DFT results

Q: What does r2SCAN+U+rVV10 give for Cl6RbSrV (P312)?
A: The volume per atom is 31.5 Å3/atom.

Q: What does r2SCAN give for AgIn6Sn3 (P21/m)?
A: The g(E_F) is 0.40 per eV per atom.

Q: What does r2SCAN give for Au2O11Se4 (C2/c)?
A: The elastic shear modulus is 11.0 GPa, the Young modulus is 29.1 GPa, the ν is 0.32, the crystal density is 5.65 g/cm^3, the bulk modulus is 22.4 GPa and the universal anisotropy index A^U is 4.8.

Task: estimate the r2SCAN+rVV10 result for C4H14B5NO11 (P-1).
Answer: effective mass of holes at an angle of 11° to [01−1] 21 m_e

Task: estimate the r2SCAN+rVV10 result for alpha-BeBr2 (at a temperature of 600 K).
Answer: c-axis phonon thermal conductivity k_ph 3.0 W m-1 K-1

Task: estimate the PBEsol result for Ca5NbO6 (C2/m) (+1.2% uniaxial strain along [100]).
Answer: length of lattice vector a 5.792 Å, b 9.879 Å, unit cell dimension c 5.704 Å, crystal density 4.207 g/cm^3, mean nearest-neighbour distance 2.274 Å and shortest Ca–neighbor distance in the first coordination shell 2.325 Å

Task: estimate the r2SCAN result for NiUSe3 (Pnma).
Answer: average partial charge on nickel by Bader partitioning 0.43 e, average partial charge on uranium by Bader partitioning 1.98 e and average partial charge on selenium by Bader partitioning -0.80 e

Q: What does HSE06 give for GaLaSe2 (Cm)?
A: The high-frequency relative permittivity is 11.2, the optical index n is 3.34, the birefringence Δn is 0.321, the reflectance in the transparent region below the gap is 0.291 and the electronic contribution to the polarizability is 18.2 Å³ per formula unit.

Q: What does r2SCAN and r2SCAN+rVV10 give for Ge2O7S (Pmn21) (remark: signs depend on the cell's orientation)?
A: The ionic Pockels tensor component r33^ion is 2.46 pm/V, the ionic Pockels tensor component r23^ion is -1.43 pm/V, the ionic Pockels tensor component r51^ion is 0.65 pm/V, the ionic Pockels tensor component r42^ion is -0.13 pm/V and the ionic Pockels tensor component r13^ion is 0.40 pm/V.

Task: estimate the r2SCAN result for Mg2S4Zr (Cmcm).
Answer: modulus of the zirconium nuclear quadrupole coupling e²Qq/h 38.6 MHz and highest ν_NQR(Zr) 10.3 MHz

Q: What does r2SCAN with spin–orbit coupling give for electrons in BaHf(BO3)2 (R-3c)?
A: The Seebeck coefficient at 600 K and a carrier concentration of 1e+18 cm⁻³ is -617 μV K⁻¹, the Seebeck coefficient at 600 K and a carrier concentration of 1e+19 cm⁻³ is -419 μV K⁻¹, the Seebeck coefficient at 600 K and a carrier concentration of 1e+20 cm⁻³ is -227 μV K⁻¹ and the Seebeck coefficient at 600 K and a carrier concentration of 1e+21 cm⁻³ is -77 μV K⁻¹.

Q: What does r2SCAN give for BiO12Pu3Rb4 (I4/mmm)?
A: The volume per atom is 16.3 Å3/atom.

Q: What does r2SCAN give for Al4AuGa2La (P4/mmm)?
A: The density of states within about 0.4 eV of the Fermi energy is 0.226 states/eV per atom.

Q: What does r2SCAN give for Zr3Rh4 (R-3)?
A: The plasma frequency is 2.6 eV, the r.m.s. band velocity at the Fermi level is 0.26 ×10⁶ m/s, the spin-summed Fermi-level DOS is 0.63 per eV per atom, the electron-phonon interaction constant λ_el-ph is 0.84, the transport EPC parameter is 0.76 and the λ_tr-weighted median phonon energy is 9.2 meV.

Task: estimate the r2SCAN result for YZr2Co9 (R-3m).
Answer: crystal density 8.07 g/cm^3

Task: estimate the r2SCAN result for Ag3Sb3O6(PO4)2 (P21/c).
Answer: nearest-neighbour P–O distance 1.50 Å, nearest-neighbour Sb–O distance 1.94 Å and nearest-neighbour Ag–O distance 2.35 Å